Calculated properties

## Ca2Cu3Zn2 [C2/m]
r2SCAN meta-GGA results
stiffness matrix element C44: 45.4 GPa
stiffness matrix element C55: 21.4 GPa
stiffness matrix element C66: 12.3 GPa
stiffness matrix element C15: -9.5 GPa
stiffness matrix element C25: 10.4 GPa
stiffness matrix element C35: 12.1 GPa

## copper chromium fluoride (CuCrF6) [R-3]
r2SCAN+U results
stiffness matrix element C15: -1.5 GPa

## La5PtZn4 intermetallic [P4/mmm]
r2SCAN meta-GGA results
stiffness matrix element C11: 85.9 GPa
stiffness matrix element C12: 40.9 GPa
stiffness matrix element C13: 41.1 GPa
stiffness matrix element C33: 77.3 GPa
stiffness matrix element C44: 19.8 GPa
stiffness matrix element C66: 32.5 GPa

## MnCu2Zn6 intermetallic [C2/m]
r2SCAN meta-GGA results
stiffness matrix element C11: 123 GPa
stiffness matrix element C12: 97.7 GPa
stiffness matrix element C13: 98.0 GPa
stiffness matrix element C22: 141 GPa
stiffness matrix element C23: 93.8 GPa
stiffness matrix element C33: 134 GPa

## Co2FeGeO6 [R3]
r2SCAN+U and HSE06 results
stiffness matrix element C11: 384 GPa
stiffness matrix element C12: 161 GPa
stiffness matrix element C13: 138 GPa
stiffness matrix element C33: 328 GPa
stiffness matrix element C44: 81.5 GPa
stiffness matrix element C14: 9.8 GPa

## YGa2Bi intermetallic [P4/mmm]
r2SCAN meta-GGA results
stiffness matrix element C11: 95.0 GPa
stiffness matrix element C12: 50.8 GPa
stiffness matrix element C13: 43.7 GPa
stiffness matrix element C33: 96.6 GPa
stiffness matrix element C44: 39.7 GPa
stiffness matrix element C66: 26.8 GPa

## SrIrSi3 [I4mm]
r2SCAN meta-GGA results
stiffness matrix element C11: 169 GPa
stiffness matrix element C12: 74.3 GPa
stiffness matrix element C13: 81.2 GPa
stiffness matrix element C33: 208 GPa
stiffness matrix element C44: 63.3 GPa
stiffness matrix element C66: 58.4 GPa

## BaRh12Si6 [R-3m]
r2SCAN meta-GGA results
stiffness matrix element C11: 272 GPa
stiffness matrix element C12: 125 GPa
stiffness matrix element C13: 100 GPa
stiffness matrix element C33: 281 GPa
stiffness matrix element C44: 56.1 GPa
stiffness matrix element C14: -22.6 GPa

## ScHfZn6 intermetallic [Amm2]
r2SCAN meta-GGA results
stiffness matrix element C44: 38.4 GPa
stiffness matrix element C55: 42.8 GPa
stiffness matrix element C66: 70.1 GPa

## Y4Mg3Co2 intermetallic [P2/m]
r2SCAN meta-GGA results
stiffness matrix element C46: -2.5 GPa

## Ti5In6 intermetallic [Immm]
r2SCAN meta-GGA results
stiffness matrix element C11: 140 GPa
stiffness matrix element C12: 62.7 GPa
stiffness matrix element C13: 52.3 GPa
stiffness matrix element C22: 110 GPa
stiffness matrix element C23: 74.6 GPa
stiffness matrix element C33: 132 GPa

## TaNb6Pd [I4/mmm]
r2SCAN meta-GGA results
stiffness matrix element C11: 264 GPa
stiffness matrix element C12: 150 GPa
stiffness matrix element C13: 144 GPa
stiffness matrix element C33: 271 GPa
stiffness matrix element C44: 50.6 GPa
stiffness matrix element C66: 69.6 GPa

## Cu2O6TeZn [C2/c]
r2SCAN meta-GGA results
stiffness matrix element C44: 40.6 GPa
stiffness matrix element C55: 32.4 GPa
stiffness matrix element C66: 33.1 GPa
stiffness matrix element C15: 27.4 GPa
stiffness matrix element C25: -12.3 GPa
stiffness matrix element C35: -9.9 GPa

## NbSbF10 [P-1]
r2SCAN+rVV10 results
stiffness matrix element C11: 31.4 GPa
stiffness matrix element C12: 9.2 GPa
stiffness matrix element C13: 10.0 GPa
stiffness matrix element C22: 24.4 GPa
stiffness matrix element C23: 9.1 GPa
stiffness matrix element C33: 25.5 GPa

## Sc2Pt2In3Ga intermetallic [Cm]
r2SCAN meta-GGA results
stiffness matrix element C46: -0.5 GPa

## As4Ba3Ge [Pnma]
r2SCAN+rVV10 results
stiffness matrix element C44: 20.9 GPa
stiffness matrix element C55: 17.2 GPa
stiffness matrix element C66: 29.4 GPa

## MgTiPtCu intermetallic [F-43m]
r2SCAN meta-GGA results
stiffness matrix element C11: 179 GPa
stiffness matrix element C12: 126 GPa
stiffness matrix element C44: 85.0 GPa

## Ta6WRh intermetallic [Pm-3]
r2SCAN meta-GGA results
stiffness matrix element C11: 405 GPa
stiffness matrix element C12: 147 GPa
stiffness matrix element C44: 74.7 GPa

## cubic perovskite BaO3V
r2SCAN+U results
stiffness matrix element C11: 254 GPa
stiffness matrix element C12: 141 GPa
stiffness matrix element C44: 120 GPa

## sodium zirconium phosphate [R-3c]
r2SCAN meta-GGA results
stiffness matrix element C11: 189 GPa
stiffness matrix element C12: 85.9 GPa
stiffness matrix element C13: 57.8 GPa
stiffness matrix element C33: 111 GPa
stiffness matrix element C44: 54.6 GPa
stiffness matrix element C14: -9.1 GPa

## La6PdAl2 intermetallic [P-62m]
r2SCAN meta-GGA results
stiffness matrix element C11: 60.1 GPa
stiffness matrix element C12: 24.2 GPa
stiffness matrix element C13: 25.4 GPa
stiffness matrix element C33: 42.5 GPa
stiffness matrix element C44: 21.9 GPa

## CsS4SiTb [P212121]
r2SCAN+rVV10 and r2SCAN results
stiffness matrix element C44: 12.0 GPa
stiffness matrix element C55: 7.4 GPa
stiffness matrix element C66: 16.9 GPa

## Y3Sc3In2 [Pmmm]
r2SCAN meta-GGA results
stiffness matrix element C44: 47.5 GPa
stiffness matrix element C55: 37.2 GPa
stiffness matrix element C66: 31.3 GPa

## Sr6PdZn5 intermetallic [Cmmm]
r2SCAN meta-GGA results
stiffness matrix element C44: 19.3 GPa
stiffness matrix element C55: 18.9 GPa
stiffness matrix element C66: 14.1 GPa